Simulation summary

crystal	space group	theory	result
Pt2RhSe6	C2/m	r²SCAN+rVV10	nearest neighbours (Rh–Se) 2.47 Å; nearest neighbours (Pt–Se) 2.51 Å
Rh6LaGeSi3	P-6m2	r²SCAN	nearest neighbours (Rh–Ge) 2.46 Å; nearest neighbours (Rh–Si) 2.46 Å; nearest neighbours (La–Rh) 3.08 Å
cubic perovskite MoBaO3	Pm-3m	r²SCAN	nearest neighbours (Mo–O) 2.03 Å; nearest neighbours (Ba–O) 2.87 Å
FeNi4Rh	Amm2	r²SCAN	nearest neighbours (Ni–Ni) 2.49 Å; nearest neighbours (Fe–Ni) 2.50 Å; nearest neighbours (Ni–Rh) 2.51 Å
C4H5N3I2	P-1	r²SCAN+rVV10	nearest neighbours (C–H) 1.09 Å; nearest neighbours (N–N) 1.31 Å; nearest neighbours (C–N) 1.35 Å; nearest neighbours (C–I) 2.06 Å
Cu2O(SO4)	Pnnm	r²SCAN+U	nearest neighbours (S–O) 1.46 Å; nearest neighbours (Cu–O) 1.81 Å
TiMg4N4	P-1	r²SCAN	nearest neighbours (Ti–N) 1.89 Å; nearest neighbours (Mg–N) 2.05 Å
Ba2SiP2	P21/c	r²SCAN+rVV10	nearest neighbours (Si–P) 2.20 Å; nearest neighbours (Ba–P) 3.21 Å
Pu2ThCe3N6	C2/m	r²SCAN	nearest neighbours (Pu–N) 2.51 Å; nearest neighbours (Ce–N) 2.52 Å; nearest neighbours (Th–N) 2.53 Å
Al2PdIrTi2	P-6m2	r²SCAN	nearest neighbours (Ir–Al) 2.55 Å; nearest neighbours (Pd–Al) 2.55 Å; nearest neighbours (Ti–Ti) 2.55 Å
PaIn2I4Cl2	C2/m	r²SCAN+rVV10	nearest neighbours (Pa–Cl) 2.58 Å; nearest neighbours (Pa–I) 3.05 Å; nearest neighbours (In–Cl) 3.30 Å
PtRb2H6	Fm-3m	r²SCAN	nearest neighbours (Pt–H) 1.64 Å; nearest neighbours (Rb–H) 3.05 Å
AcB3O6	Ibam	r²SCAN	nearest neighbours (B–O) 1.34 Å; nearest neighbours (Ac–O) 2.54 Å
CuFr2I4	P21/m	r²SCAN+rVV10	nearest neighbours (Cu–I) 2.56 Å; nearest neighbours (Fr–I) 3.80 Å
Zn2Au2MgSr	P-3m1	r²SCAN	nearest neighbours (Au–Zn) 2.59 Å; nearest neighbours (Mg–Zn) 2.92 Å; nearest neighbours (Sr–Au) 3.40 Å
MgAlO5P	P21/c	r²SCAN	nearest neighbours (P–O) 1.53 Å; nearest neighbours (Al–O) 1.73 Å; nearest neighbours (Mg–O) 2.01 Å
Tl2AgBa3	Cmmm	r²SCAN	nearest neighbours (Ba–Ag) 3.51 Å; nearest neighbours (Ba–Tl) 3.61 Å
CrFe3Zn2O8	R-3m	r²SCAN+U	nearest neighbours (Zn–O) 1.96 Å; nearest neighbours (Cr–O) 2.00 Å; nearest neighbours (Fe–O) 2.02 Å
PbUCl6	P-31c	r²SCAN+U	nearest neighbours (U–Cl) 2.64 Å; nearest neighbours (Pb–Cl) 2.90 Å
UTeCl9	P-1	r²SCAN+rVV10	nearest neighbours (Te–Cl) 2.31 Å; nearest neighbours (U–Cl) 2.47 Å
Hg3LiRb2F12	C2	r²SCAN	nearest neighbours (Li–F) 1.88 Å; nearest neighbours (Hg–F) 2.01 Å; nearest neighbours (Rb–F) 2.83 Å
Y3VO8H3	P21/m	r²SCAN+U	nearest neighbours (O–H) 0.96 Å; nearest neighbours (V–O) 1.70 Å; nearest neighbours (Y–O) 2.22 Å
MnSmSi2	Cmcm	r²SCAN	nearest neighbours (Si–Si) 2.35 Å; nearest neighbours (Mn–Si) 2.43 Å; nearest neighbours (Sm–Si) 3.09 Å
Pd2Mn	Pnma	r²SCAN	nearest neighbours (Mn–Pd) 2.67 Å
Rh2Y	Fd-3m	r²SCAN	nearest neighbours (Rh–Rh) 2.65 Å; nearest neighbours (Y–Rh) 3.11 Å
Li3Sc3HfS8	R-3m	r²SCAN	nearest neighbours (Hf–S) 2.55 Å; nearest neighbours (Sc–S) 2.58 Å; nearest neighbours (Li–S) 2.66 Å
AlSc5	Cm	r²SCAN	nearest neighbours (Sc–Al) 2.98 Å; nearest neighbours (Sc–Sc) 3.05 Å
Zr5O2N	C2/c	r²SCAN	nearest neighbours (Zr–N) 2.25 Å; nearest neighbours (Zr–O) 2.26 Å
CaSr2BN3	P4/mmm	r²SCAN	nearest neighbours (B–N) 1.35 Å; nearest neighbours (Sr–N) 2.39 Å; nearest neighbours (Ca–N) 2.63 Å
Tl2CeU3O12	R-3m	r²SCAN	nearest neighbours (U–O) 2.00 Å; nearest neighbours (Ce–O) 2.25 Å; nearest neighbours (Tl–O) 2.96 Å
NbK7As4	Pmn21	r²SCAN+rVV10	nearest neighbours (Nb–As) 2.48 Å; nearest neighbours (K–As) 3.14 Å; nearest neighbours (K–K) 3.23 Å
Bi2Au9La	R-3m	r²SCAN	nearest neighbours (Au–Au) 2.79 Å; nearest neighbours (La–Au) 3.24 Å; nearest neighbours (Au–Bi) 3.30 Å